| formula | space group | theory | calculated energy gap [eV] |
|---|---|---|---|
| Cu3LaS3 | P-31m | DFT-HSE06 | 2.2 |